First-principles data

Within DFT-r2SCAN, the zirconium rhenium aluminum silicide Zr3ReAl3Si2 in P-62m is found to have a unit cell volume of 155.3 Å³, a number of atoms in the cell of 9 and a volume per atom of 17.26 Å³. Sr2ZnSiS5 in P21 was studied in DFT-r2SCAN, where its unit cell volume equals 913.0 Å³ and its number of formula units Z equals 4. Within MACE-MPA-0 (machine-learned potential), Hf3Bi2Sb in Cmcm is found to have a unit cell volume of 577.1 Å³ and a number of atoms in the cell of 24. the yttrium silver mercury fluoride YAgHg2F8 in I422 was studied in DFT-r2SCAN, where its unit cell volume equals 344.4 Å³ and its number of formula units Z equals 2. intermetallic BaMg2PdAl in P4/mmm was studied in DFT-r2SCAN, where its unit cell volume (5 atoms) equals 128.8 Å³. BaCdSbH in P4/nmm was studied in r2SCAN+rVV10, where its unit cell volume (Z = 2) equals 199.9 Å³. CaZn3S4 in Amm2 was studied in SevenNet-0 (machine-learned potential), where its unit cell volume equals 364.6 Å³ and its number of formula units Z equals 2. the magnesium tungsten oxide Mg3WO6 in P2_1/c was studied in r2SCANh, where its unit cell volume (Z = 2) equals 202.4 Å³. the strontium cobalt scandium nitride Sr2Co2ScN3 in P2/m was studied in DFT-r2SCAN, where its unit cell volume equals 391.2 Å³ and its number of formula units Z equals 3. intermetallic LiNbOsSn in F-43m was studied in SevenNet-l3i5+D3(BJ) (machine-learned potential), where its unit cell volume equals 253.6 Å³ and its number of atoms in the cell equals 16. CH10AlFN2O6P2 in Cmcm was studied in r2SCAN+rVV10, where its unit cell volume equals 857.4 Å³ and its number of atoms in the cell equals 92. the yttrium zinc germanide Y2ZnGe2 in P4/mbm was studied in DFT-r2SCAN, where its unit cell volume equals 211.8 Å³, its number of formula units Z equals 2 and its volume per atom equals 21.18 Å³. intermetallic RuCuAl4 in Cmmm was studied in DFT-PBEsol, where its unit cell volume (12 atoms) equals 166.9 Å³. Within r2SCAN+U, CsMnCl4 in P21/c is found to have a unit cell volume (Z = 2) of 353.5 Å³. Within DFT-PBEsol, Ca3AuN in Pm-3m is found to have a unit cell volume (5 atoms) of 108.3 Å³. Within DFT-PBEsol, intermetallic CrFe2Al in P4/mmm is found to have a unit cell volume of 43.65 Å³ and a number of atoms in the cell of 4. Within DFT-r2SCAN, ZnZrO3 in I4/mcm is found to have a unit cell volume (Z = 4) of 249.0 Å³. the barium tin titanium oxide Ba3SnTi2O9 in Cmmm was studied in MACE-MPA-0+D3(BJ) (machine-learned potential), where its unit cell volume (Z = 2) equals 399.3 Å³ and its volume per atom equals 13.31 Å³. Within vdW-DF-cx, CsKH2I4 in I422 is found to have a unit cell volume of 600.0 Å³ and a number of formula units Z of 2. Pb3SnSe4 in I4/mmm was studied in PET-OMat-S (machine-learned potential), where its unit cell volume equals 472.0 Å³, its number of formula units Z equals 2 and its volume per atom equals 29.50 Å³. Within DFT-r2SCAN, Ba5Co2N4 in P4/ncc is found to have a unit cell volume of 1079 Å³ and a number of formula units Z of 4. Within DFT-PBE, trilithium phosphide (Li3P) in P6/mmm is found to have a unit cell volume (4 atoms) of 78.83 Å³. Within MACE-MPA-0 (machine-learned potential), Y2Se2Te in P-3m1 is found to have a unit cell volume (5 atoms) of 146.5 Å³. Within DFT-r2SCAN, LaHSiO3 in P-62c is found to have a unit cell volume of 463.0 Å³ and a number of atoms in the cell of 36. Within r2SCAN+rVV10, intermetallic Hf3TiPd2 in P4mm is found to have a unit cell volume of 109.4 Å³, a number of formula units Z of 1 and a volume per atom of 18.24 Å³. SnW4S3Se7 in P3m1 was studied in DFT (LDA), where its unit cell volume equals 297.3 Å³ and its number of atoms in the cell equals 15. IrOCl in P3m1 was studied in r2SCAN+D3(BJ), where its unit cell volume (3 atoms) equals 43.09 Å³. Within BEEF-vdW, elemental tin (Sn) in C2/m is found to have a unit cell volume of 487.1 Å³ and a number of atoms in the cell of 12. Si3C2Ge in P3m1 was studied in DFT-r2SCAN, where its unit cell volume equals 156.8 Å³ and its number of formula units Z equals 2. Within HSE06+D3(BJ), WTiSe3Te in P3m1 is found to have a unit cell volume of 246.4 Å³, a number of formula units Z of 2 and a volume per atom of 20.53 Å³. Within r2SCAN+rVV10, 1T-PtSe2 in P-3m1 is found to have a unit cell volume of 63.48 Å³ and a number of atoms in the cell of 3. intermetallic Ta3Pd in Pm-3n was studied in MACE-MPA-0 (machine-learned potential), where its unit cell volume equals 136.3 Å³, its number of atoms in the cell equals 8 and its volume per atom equals 17.04 Å³.